Simulation summary

AlInScN3 (P-3m1, trigonal) by r2SCAN+SOC → hole effective mass (harmonic mean over directions) 0.633 m₀
HfCaN2 (P4/nmm, tetragonal) by LDA → hole effective mass (harmonic mean over directions) 0.594 m₀
ScAlO3 (scandium orthoaluminate) (R32, rhombohedral) by mBJ (remark: doubtful) → hole effective mass (harmonic mean over directions) 1.937 m₀
Ag2O3 (silver sesquioxide) (Fdd2, orthorhombic), under biaxial strain of -2% in the (100) plane by r2SCAN (remark: doubtful) → hole effective mass (harmonic mean over directions) 2.835 m₀
MgCaAsH (P4/nmm, tetragonal) by rMGGAC → hole effective mass (harmonic mean over directions) 0.738 m₀
BiBa2Rb2Sb (P-4m2, tetragonal) by r2SCAN+D3(BJ)-ATM (remark: doubtful) → hole effective mass (harmonic mean over directions) 1.192 m₀
SnCr2CoO6 (R3, rhombohedral) by HSE06 (remark: doubtful) → hole effective mass (harmonic mean over directions) 7.520 m₀
CdAg2SiS3Te (Cm, monoclinic), under biaxial strain of +2.4% in the (001) plane by r2SCAN → hole effective mass (harmonic mean over directions) 0.789 m₀, strain-induced change in total energy 4.306 meV atom⁻¹, ⟨σ_∥⟩ (tension positive) 1.201 GPa
MgZnO2 (R3m), +2% biaxial strain in the (0001) plane, other dimensions held by LDA (remark: doubtful) → hole effective mass (harmonic mean over directions) 0.696 m₀
MgGa2Se4 (magnesium gallium selenide) (P-42m, tetragonal) by PBEsol+D3 (remark: doubtful) → hole effective mass (harmonic mean over directions) 0.843 m₀
AgAl2AsSe2 (I-4m2) by r2SCAN → hole effective mass (harmonic mean over directions) 0.402 m₀
ordered Sn0.1Si0.9 (Imm2, orthorhombic) by HLE16 → hole effective mass (harmonic mean over directions) 0.320 m₀
Zn5SSe3Te (Imm2) by PBEsol → hole effective mass (harmonic mean over directions) 0.245 m₀, G_Hill 28.44 GPa, E_Hill 74.28 GPa, Poisson's ratio ν_H in the Hill approximation 0.306, longitudinal sound velocity v_l (polycrystalline) 4.387 km/s
TlGaF6 (R-3, rhombohedral) by revTPSS (remark: doubtful) → hole effective mass (harmonic mean over directions) 2.762 m₀
Hf3Cd2O8 (C2/m, monoclinic) by PBEsol (remark: doubtful) → hole effective mass (harmonic mean over directions) 1.643 m₀
Al5In2Sb7 (R3m, rhombohedral) by optB88-vdW → hole effective mass (harmonic mean over directions) 0.156 m₀
zinc-blende SiGe (F-43m), -1% uniaxial strain along [001] by PBEsol → hole effective mass (harmonic mean over directions) 0.163 m₀, strain-induced change in total energy 0.755 meV atom⁻¹, uniaxial stress (+ tensile, − compressive) -1.082 GPa
LiZrRhSi (F-43m) by WC → hole effective mass (harmonic mean over directions) 0.956 m₀
SrZnO2 (strontium zincate) (R-3m, rhombohedral), under biaxial strain of +1% in the (10-10) plane by PBEsol → hole effective mass (harmonic mean over directions) 1.360 m₀, strain-induced change in total energy 1.484 meV atom⁻¹, ⟨σ_∥⟩ (tension positive) 1.373 GPa
ZnN6 (C2, monoclinic), biaxially strained by -3% in the (001) plane, cell otherwise fixed by AM05 → hole effective mass (harmonic mean over directions) 1.849 m₀
Cu2ZnI2Cl2 (Cmm2) by r2SCAN+SOC → hole effective mass (harmonic mean over directions) 0.925 m₀, mixing energy relative to Cu2ZnI4 and Cu2ZnCl4 in the P-42m structure 15.74 meV atom⁻¹
Na2CsBN2 (I4/mmm, tetragonal) by MS1 → hole effective mass (harmonic mean over directions) 2.869 m₀
ordered Ba0.5Sr0.5SeO4 (P-3m1, trigonal) by LMBJ (remark: doubtful) → hole effective mass (harmonic mean over directions) 4.517 m₀
ScOF (Pmmn) by r2SCAN+D3(BJ) (remark: doubtful) → hole effective mass (harmonic mean over directions) 1.452 m₀
WNa3O3F3 (R3, rhombohedral) by r2SCAN (remark: doubtful) → hole effective mass (harmonic mean over directions) 8.888 m₀
Al7P6Sb (Cm, monoclinic), uniaxially strained by +1.5% along [010] by PBEsol → hole effective mass (harmonic mean over directions) 0.361 m₀, strain-induced change in total energy 1.660 meV atom⁻¹, uniaxial stress (+ tensile, − compressive) 1.672 GPa
TlBaO6I (P312, trigonal) by PBEsol (remark: doubtful) → hole effective mass (harmonic mean over directions) 5.334 m₀
ordered Al0.5Ga0.5As0.75Sb0.25 (Amm2, orthorhombic) by r2SCAN → hole effective mass (harmonic mean over directions) 0.176 m₀, maximum phonon frequency at Γ (simulation cell) 367.6 cm⁻¹
TiSnPt2S8 (C2/m) by r2SCAN → hole effective mass (harmonic mean over directions) 0.824 m₀
ZnN2F2 (C2/m, monoclinic) by r2SCAN+D3(BJ) (remark: doubtful) → hole effective mass (harmonic mean over directions) 3.156 m₀
C3H6N8 (P-1, triclinic), under 1 GPa by HSE06+D3(BJ) (remark: doubtful) → hole effective mass (harmonic mean over directions) 2.618 m₀
3R-Lu2CCl2, under 3 GPa by TASK (remark: doubtful) → hole effective mass (harmonic mean over directions) 1.014 m₀